crystal, space group, case, method, remark, result
AlIn4P4Sb, Imm2, -, r²SCAN, without LO-TO splitting, highest-frequency Γ mode without LO–TO splitting 394 cm-1
Sn3GaPt4Sr2, P-4m2, -, r²SCAN, -, reflectivity (450 nm) 49 %; reflectivity (550 nm) 62 %; reflectivity (633 nm) 64 %; reflectivity (650 nm) 63 %
MoY2Na3O6, C2/m, -, r2SCAN+U, -, energy above the convex hull 22 meV/atom; calculated density 4.64 g/cm³
hexagonal Hf(0001) grown on rhombohedral CdCl2(0001), -, -, r2SCAN+rVV10, -, shortest distance across the interface 2.48 Å; interface dipole potential 0.35 eV
SnPtCu2, Pmmn, -, r²SCAN, -, E_form -0.19 eV per atom
Na2UO3, C2/m, -, r2SCAN+U, -, absolute local spin moment on U including SOC 1.57 μB; spin contribution to the total magnetic moment with SOC 1.89 μB per formula unit
Al2Zr4C5, P-3m1, -, linear response in r2SCAN, -, electron-phonon coupling constant λ (r2SCAN) 1.00
Eu2SeI2, R-3m, -, HSE06, -, calculated direct gap Eg^dir 1.97 eV
BiSF, P63/mmc, -, r²SCAN, -, mh (∥ ab) 1.0 m_0; c-axis hole effective mass 2.5 m_0
Pb2SnSe3, P-3m1, -, SevenNet-l3i5 (machine-learned potential), -, frequency of the lowest Γ-point optical mode (negative values denote imaginary frequencies) 34.46 cm-1
Au2La2Ge3, Cmcm, -, r2SCAN+rVV10, -, "adhesion energy per unit area on MgO(001) at the r²SCAN+rVV10 level 0.76 J/m²; interfacial energy with MgO(001) (r2SCAN+rVV10) 1.61 J/m²; ratio of work of adhesion to work of cohesion for the interface with MgO(001) (DFT, r2SCAN+rVV10) 0.34"
(11-20)-oriented Cd3MgSeTe3 surface, P3m1, 11.3 Å slab, HSE06, -, nearest-neighbor distance averaged over all atoms 2.719 Å; film thickness (nucleus to nucleus) 9.690 Å; minimum atomic pair distance r_min 2.569 Å